First-principles data

Within PBEsol, Ta2RuNiSi2 [R3m] is found to have a unit cell volume (hexagonal axes) of 283.9 Å³ and a number of atoms in the cell of 18.
Within TPSS, cubic SrSnO3 [Pm-3m] is found to have a conventional cell volume of 68.31 Å³ and a number of atoms in the cell of 5.
Within SCAN, Li2RhSb [F-43m] is found to have a conventional cell volume of 236.8 Å³ and a number of atoms in the cell of 16.
Within PBEsol, TlInS2-II [R-3m] is found to have a unit cell volume (hexagonal axes, 12 atoms) of 281.2 Å³ and a volume per atom of 23.43 Å³.
Within MACE-MPA-0+D3(BJ) (machine-learned potential), LaTaO4 [P-4m2] is found to have a unit cell volume of 74.12 Å³ and a number of atoms in the cell of 6.
Within SevenNet-0 (machine-learned potential), VMn2 [I4/mmm] is found to have a volume of the conventional unit cell of 69.86 Å³ and a number of atoms in the cell of 6.
TiCo2Al [P4/mmm] was studied in MACE-MPA-0 (machine-learned potential), where its conventional cell volume equals 49.25 Å³, its number of formula units Z equals 1 and its volume per atom equals 12.31 Å³.
Within r2SCAN+U, NpWO6 [R-3] is found to have a unit cell volume (hexagonal axes) of 346.8 Å³ and a number of atoms in the cell of 24.
Pd9CuSn2 [P4/mmm] was studied in r²SCAN, where its unit cell volume (12 atoms) equals 185.0 Å³.
Within vdW-DF, ordered Hg0.5Zn0.5Se0.75Te0.25 [Pm] is found to have a conventional cell volume of 245.6 Å³ and a number of atoms in the cell of 8.
Within LDA, Pb3C2Ge [P3m1] is found to have a unit cell volume of 269.6 Å³ and a number of atoms in the cell of 12.
Within PBEsol, PtCuGaAs [P3m1] is found to have a unit cell volume (4 atoms) of 64.81 Å³ and a volume per atom of 16.20 Å³.